Computed values

compound, functional, minimum interfacial distance [Å], interface dipole (ID) [eV]
rhombohedral InSe (0001) with an A15 W (111) overlayer, r2SCAN+rVV10, 2.55, -0.729